formula & symmetry & theory & Sommerfeld coefficient γ in r2SCAN [mJ/(mol K²)] \\
\hline
Zr$_2$Se$_3$ & R$\bar{3}$ & r2SCAN with the coupling to phonons & 7.14 \\
InCu$_2$Ho$_2$ & P4/mbm & r2SCAN with the coupling to phonons & 14.41 \\
Sn$_5$CaSr$_2$ & Cmcm & r2SCAN with the coupling to phonons & 10.29 \\